Simulation summary

Q: What does Boltzmann equation in r2SCAN give for strontium orthostannate (Sr2SnO4) in Imma?
A: The proportion of the phonon thermal conductivity due to interband tunnelling at 300 K in r2SCAN is 9.26 %, the κ_L anisotropy (max/min) at 300 K from the r²SCAN phonon BTE is 1.26, the lattice contribution to the thermal conductivity along the least conducting axis at 300 K, calculated by solving the BTE with the r²SCAN functional is 4.46 W/(m K), the r2SCAN average phonon linewidth-to-frequency ratio at 300 K is 2.3 % and the κ_l,avg (300 K, phonon BTE, r2SCAN) is 4.90 W/(m K).